DFT results

## Ni6Si2P (P-62m)
r2SCAN results
energy above hull (E_hull): 0.0 meV per atom
energy of cohesion: 5.05 eV/atom
electronic DOS g(EF): 0.21 per eV per atom
Sommerfeld parameter γ from the bare DOS at EF: 4.50 mJ/(mol K²)
ρ_calc: 7.45 g cm⁻³

## orthorhombic Ca2GeN (Cmcm)
r2SCAN results
energy above hull (E_hull): 116 meV per atom
energy of cohesion: 3.99 eV/atom
electronic DOS g(EF): 0.22 per eV per atom
Sommerfeld parameter γ from the bare DOS at EF: 2.08 mJ/(mol K²)
ρ_calc: 3.53 g cm⁻³

## Co2CrGa Heusler alloy
r2SCAN results
energy above hull (E_hull): 35 meV per atom
energy of cohesion: 4.00 eV/atom
electronic DOS g(EF): 0.50 per eV per atom
Sommerfeld parameter γ from the bare DOS at EF: 4.76 mJ/(mol K²)
ρ_calc: 8.71 g cm⁻³

## tetragonal ScMg7 (I4/mmm)
r2SCAN results
energy above hull (E_hull): 0.0 meV per atom
energy of cohesion: 2.02 eV/atom
electronic DOS g(EF): 0.52 per eV per atom
Sommerfeld parameter γ from the bare DOS at EF: 9.76 mJ/(mol K²)
ρ_calc: 1.96 g cm⁻³

## VNi4Cu3 (I4/mmm)
r2SCAN results
energy above hull (E_hull): 75 meV per atom
energy of cohesion: 4.41 eV/atom
electronic DOS g(EF): 0.80 per eV per atom
Sommerfeld parameter γ from the bare DOS at EF: 15.12 mJ/(mol K²)
ρ_calc: 8.95 g cm⁻³

## HfZr4Zn5 (P4/mmm)
r2SCAN results
energy above hull (E_hull): 6 meV per atom
energy of cohesion: 3.95 eV/atom
electronic DOS g(EF): 0.17 per eV per atom
Sommerfeld parameter γ from the bare DOS at EF: 3.9 mJ/(mol K²)
ρ_calc: 7.94 g cm⁻³
ΔHf (incl. SOC): -0.306 eV/atom

## tetragonal TiTaW6 (P4/mmm)
r2SCAN results
energy above hull (E_hull): 28 meV per atom
energy of cohesion: 7.63 eV/atom
electronic DOS g(EF): 0.53 per eV per atom
Sommerfeld parameter γ from the bare DOS at EF: 9.92 mJ/(mol K²)
ρ_calc: 17.24 g cm⁻³
ΔHf (incl. SOC): -0.063 eV/atom

## tetragonal Ni6ZnIn (P4/mmm)
r2SCAN results
energy above hull (E_hull): 52 meV per atom
energy of cohesion: 4.04 eV/atom
electronic DOS g(EF): 0.69 per eV per atom
Sommerfeld parameter γ from the bare DOS at EF: 13.04 mJ/(mol K²)
ρ_calc: 9.33 g cm⁻³

## hexagonal La3RhCu2In3 (P-62m)
r2SCAN results
energy above hull (E_hull): 42 meV per atom
energy of cohesion: 4.13 eV/atom
electronic DOS g(EF): 0.81 per eV per atom
Sommerfeld parameter γ from the bare DOS at EF: 17.28 mJ/(mol K²)
ρ_calc: 7.78 g cm⁻³

## tetragonal La2NiZn3Ga4 (P-4m2)
r2SCAN results
energy above hull (E_hull): 45 meV per atom
energy of cohesion: 3.38 eV/atom
electronic DOS g(EF): 0.43 per eV per atom
Sommerfeld parameter γ from the bare DOS at EF: 10.2 mJ/(mol K²)
ρ_calc: 7.10 g cm⁻³

## trigonal SrCaMg2Sn2 (P-3m1)
r2SCAN results
energy above hull (E_hull): 51 meV per atom
energy of cohesion: 2.91 eV/atom
electronic DOS g(EF): 0.13 per eV per atom
Sommerfeld parameter γ from the bare DOS at EF: 1.80 mJ/(mol K²)
ρ_calc: 4.03 g cm⁻³
ΔHf (incl. SOC): -0.609 eV/atom

## hexagonal Eu3Rh4Al12 (P63/mmc)
r2SCAN results
energy above hull (E_hull): 0.0 meV per atom
energy of cohesion: 4.55 eV/atom
electronic DOS g(EF): 0.52 per eV per atom
Sommerfeld parameter γ from the bare DOS at EF: 23.4 mJ/(mol K²)
ρ_calc: 6.07 g cm⁻³

## half-Heusler YbPdSb
r2SCAN results
energy above hull (E_hull): 29 meV per atom
energy of cohesion: 3.93 eV/atom
electronic DOS g(EF): 2.14 per eV per atom
Sommerfeld parameter γ from the bare DOS at EF: 15.15 mJ/(mol K²)
ρ_calc: 9.40 g cm⁻³
ΔHf (incl. SOC): -1.063 eV/atom
experiment: Sommerfeld coefficient = 471 mJ/(mol K²) (MgAgAs type)

## monoclinic Th4GeAsSe2 (P2/m)
r²SCAN+rVV10 results
energy above hull (E_hull): 0.0 meV per atom
energy of cohesion: 6.29 eV/atom
electronic DOS g(EF): 0.62 per eV per atom
Sommerfeld parameter γ from the bare DOS at EF: 11.68 mJ/(mol K²)
ρ_calc: 9.55 g cm⁻³
ΔHf (incl. SOC): -1.545 eV/atom

## hexagonal Ti3Cr2Ge3 (P63/mcm)
r2SCAN results
energy above hull (E_hull): 30 meV per atom
energy of cohesion: 4.56 eV/atom
electronic DOS g(EF): 0.87 per eV per atom
Sommerfeld parameter γ from the bare DOS at EF: 16.40 mJ/(mol K²)
ρ_calc: 6.40 g cm⁻³

## YbB12 (Fm-3m)
r2SCAN results
energy above hull (E_hull): 33 meV per atom
energy of cohesion: 6.10 eV/atom
electronic DOS g(EF): 0.26 per eV per atom
Sommerfeld parameter γ from the bare DOS at EF: 8.1 mJ/(mol K²)
ρ_calc: 4.84 g cm⁻³
ΔHf (incl. SOC): -0.238 eV/atom
experiment: Sommerfeld coefficient = 4 mJ/(mol K²) (single crystal, approximate; Kondo insulator, T-linear term in insulating state, specific heat), density = 4.825 g/cm³ (X-ray density)

## spinel Ni3O4
r²SCAN+U results
energy above hull (E_hull): 51 meV per atom
electronic DOS g(EF): 0.39 per eV per atom
Sommerfeld parameter γ from the bare DOS at EF: 6.44 mJ/(mol K²)
ρ_calc: 5.84 g cm⁻³

## trigonal Hf2Mn (P-3m1)
r2SCAN results
energy above hull (E_hull): 182 meV per atom
energy of cohesion: 5.23 eV/atom
electronic DOS g(EF): 0.39 per eV per atom
Sommerfeld parameter γ from the bare DOS at EF: 2.73 mJ/(mol K²)
ρ_calc: 11.74 g cm⁻³
ΔHf (incl. SOC): 0.084 eV/atom

## cubic MnPd6Pt (Fm-3m)
r2SCAN results
energy above hull (E_hull): 0.0 meV per atom
energy of cohesion: 4.41 eV/atom
electronic DOS g(EF): 0.98 per eV per atom
Sommerfeld parameter γ from the bare DOS at EF: 18.56 mJ/(mol K²)
ρ_calc: 12.35 g cm⁻³
ΔHf (incl. SOC): -0.222 eV/atom

## ScMg14Zr (P4/mmm)
r2SCAN results
energy above hull (E_hull): 31 meV per atom
energy of cohesion: 2.09 eV/atom
electronic DOS g(EF): 0.54 per eV per atom
Sommerfeld parameter γ from the bare DOS at EF: 20.5 mJ/(mol K²)
ρ_calc: 2.21 g cm⁻³

## orthorhombic YSc2S3 (Immm)
r2SCAN results
energy above hull (E_hull): 31 meV per atom
energy of cohesion: 5.65 eV/atom
electronic DOS g(EF): 0.49 per eV per atom
Sommerfeld parameter γ from the bare DOS at EF: 6.96 mJ/(mol K²)
ρ_calc: 4.03 g cm⁻³

## orthorhombic La4Rh3Zn (Pmm2)
r2SCAN results
energy above hull (E_hull): 37 meV per atom
energy of cohesion: 4.86 eV/atom
electronic DOS g(EF): 0.68 per eV per atom
Sommerfeld parameter γ from the bare DOS at EF: 12.80 mJ/(mol K²)
ρ_calc: 7.86 g cm⁻³

## tetragonal Ni9Pt2Cu (P4/mmm)
r2SCAN results
energy above hull (E_hull): 29 meV per atom
energy of cohesion: 4.80 eV/atom
electronic DOS g(EF): 1.10 per eV per atom
Sommerfeld parameter γ from the bare DOS at EF: 31.0 mJ/(mol K²)
ρ_calc: 11.82 g cm⁻³
ΔHf (incl. SOC): -0.038 eV/atom

## tetragonal HfIrPdGa (I-4m2)
r2SCAN results
energy above hull (E_hull): 55 meV per atom
energy of cohesion: 5.92 eV/atom
electronic DOS g(EF): 0.16 per eV per atom
Sommerfeld parameter γ from the bare DOS at EF: 1.48 mJ/(mol K²)
ρ_calc: 14.42 g cm⁻³
ΔHf (incl. SOC): -0.811 eV/atom